Zn4Co6O13 (space group Fmm2) | PBE+U | total spin moment 0.00 μB/formula unit
monoclinic Ti2Nb4N3Cl5F (space group Cm) | r²SCAN+D4 | net magnetic moment 0.00 μB/formula unit
orthorhombic ZrTi2B2O (space group Cmmm) | DFT-PBE | magnetic moment per formula unit 0.00 μB
Ni2Al5 (space group C2/c) | DFT (r2SCAN) | total spin moment 0.00 μB/formula unit
trigonal KIr2O6 (space group P-31m) | DFT (r2SCAN) | magnetic moment 0.00 μB/formula unit
monoclinic ZrFePt2 (space group C2/m) | HISS (remark: another spin order may be lower) | magnetic moment 2.63 μB/formula unit
tetragonal MnFeNi6 (space group P4/mmm) | DFT (r2SCAN) | total spin moment 10.84 μB/formula unit
Ag2MnI6 (space group Fm-3m) | optB86b-vdW (remark: another spin order may be lower) | net moment per formula unit 3.17 μB
tetragonal MgMnRu4Ga2 (space group P4/mmm) | GAM (remark: doubtful; other calculations of this phase find no net moment) | net magnetic moment 1.20 μB/formula unit
trigonal InMnGaF6 (space group P312) | DFT-PBEsol | magnetic moment per formula unit 5.00 μB
tetragonal ScCo4P2 (space group P42/mnm) | DFT (r2SCAN) | magnetic moment per formula unit 0.00 μB
hexagonal FeTaSe2Te2 (space group P-6m2) | rVV10 (remark: another spin order may be lower) | magnetic moment per formula unit 1.76 μB
orthorhombic KLi2BO3 (space group Pmmn) | DFT (r2SCAN) | total magnetic moment 0.00 μB per formula unit
Al4Ge3 (space group Pnnm) | DFT (r2SCAN) | net magnetic moment 0.00 μB/formula unit
monoclinic Ti6Zn4AlCd (space group C2/m) | PBEsol+SOC (remark: doubtful; another spin order may be lower) | total spin moment 1.05 μB per formula unit
sudburyite (PdSb) | r²SCAN+rVV10 | net moment 0.00 μB/formula unit
SrPd2Pt3 (space group P6/mmm) | DFT-PBEsol | magnetic moment per formula unit 0.00 μB
hexagonal K3Ba2Cu2 (space group P-6m2) | DFT-PBEsol | total spin moment per formula unit 0.00 μB
trigonal RuCo2Ag (space group P3m1) | DFT (LDA) (remark: another spin order may be lower) | net magnetic moment per f.u. 2.87 Bohr magnetons
L21 MnIr2Si | hybrid DFT (HSE06) | magnetic moment per formula unit 5.0 μB
Lu6MgPt7 (space group R-3) | MS2 | magnetic moment per formula unit 0.00 μB
orthorhombic YThPt2Ge4 (space group Immm) | DFT (r2SCAN) | total spin moment 0.00 μB per formula unit
monoclinic Mn3CoB4 (space group Pm) | DFT-PBEsol | magnetic moment 5.58 μB/formula unit
Cs2SeBr6 (space group Fm-3m) | rev-vdW-DF2 | net magnetic moment per f.u. 0.00 Bohr magnetons